CaCrF6 (R-3), (01-12) surface, ending in F over 2 F, from the bulk band edges
functional: HSE06
surface ionization energy: 10.08 eV

double perovskite La₂MgPtO₆(111), terminated by O over 3 O, from the bulk band edges
functional: r²SCAN
surface ionization energy: 5.51 eV

ordered Ga₀.₈Al₀.₂Sb(100) (I4̄m2, no. 119), 8.7 Å thick
functional: HSE06
surface ionization energy: 4.98 eV

SnIrCl5 (P21), (10-1) surface
functional: r²SCAN
surface ionization energy: 6.81 eV

TiSnS4 (P21/c), (001) surface, 9.1 Å film
functional: N12
surface ionization energy: 5.19 eV

SrSnS₂(001) (P2₁/m, no. 11), 11.8 Å thick
functional: r²SCAN
surface ionization energy: 2.78 eV

double perovskite Ca₂InNbO₆(010), terminated by O over O and Ca, from the bulk band edges
functional: HSE06
surface ionization energy: 7.81 eV

BaSr₃Ti₄O₁₂(100) (I4mm, no. 107), terminated by Ti₄O₈ over BaSr₃O₄, from the bulk band edges
functional: r²SCAN
surface ionization energy: 6.57 eV

ZrCuSiAs-type LaZnAsO(100) (P4/nmm, no. 129), terminated by LaZnAsO over LaZnAsO, from the bulk band edges
functional: r²SCAN
surface ionization energy: 3.76 eV

ordered MgSe₀.₅S₀.₅(101̄0) (P3m1, no. 156), terminated by MgS over MgSe, from the bulk band edges
functional: r²SCAN
surface ionization energy: 6.28 eV

V₂Fe₃Ge₂(011̄2) (R3m, no. 160), terminated by half a plane of Fe over 2 V, from the bulk band edges
functional: r²SCAN
surface ionization energy: 4.23 eV

CuSnF₆(032) (P1̄, no. 2), terminated by 3 F over CuSn, from the bulk band edges
functional: HSE06
surface ionization energy: 10.34 eV

MnSb2F12 (P-1), (011) surface, ending in F over F and F, from the bulk band edges
functional: r2SCAN+U+rVV10
surface ionization energy: 9.42 eV

barium nickel tungstate(110) (Fm3̄m, no. 225), terminated by 2 O over Ba₂NiWO₂, from the bulk band edges
functional: HSE06
surface ionization energy: 7.10 eV

yttrium pyrosilicate(210) (Pnma, no. 62), terminated by O over O and O, from the bulk band edges
functional: r²SCAN
surface ionization energy: 8.04 eV

MgPtAu₂O₄(111̄) (P2/m, no. 10), terminated by 2 O over MgPtAu₂, from the bulk band edges
functional: HSE06
surface ionization energy: 5.45 eV

Sr5Bi2O2 (P4/mmm), (001) surface, ending in half a plane of Bi over 2 Sr, from the bulk band edges
functional: r2SCAN+rVV10
surface ionization energy: 5.40 eV

rubidium hexafluorozirconate(101̄0) (P3̄m1, no. 164), terminated by RbF over 2 F, from the bulk band edges
functional: HSE06
surface ionization energy: 9.00 eV

thallium(I) dihydrogen phosphate(100) (P2₁/c, no. 14), terminated by half a plane of H over O, from the bulk band edges
functional: r²SCAN
surface ionization energy: 7.35 eV

zinc sulphate(111) (Cmcm, no. 63), terminated by half a plane of Zn over O, from the bulk band edges
functional: r²SCAN
surface ionization energy: 8.25 eV

ordered Sb₂Se₂.₆₂₅S₀.₃₇₅(001) (P1̄, no. 2), terminated by 4 Se over 4 Sb, from the bulk band edges
functional: HSE06
surface ionization energy: 5.49 eV

potassium astatide(110) (Fm3̄m, no. 225), 12.7 Å thick
functional: HSE06
surface ionization energy: 5.67 eV

Ca₃Ga₂O₆(101) (I4/mmm, no. 139)
functional: r²SCAN
surface ionization energy: 5.38 eV

LiTa₃O₈(101) (P2₁/c, no. 14), terminated by 8 O over LiTa₃, from the bulk band edges
functional: r²SCAN
surface ionization energy: 9.14 eV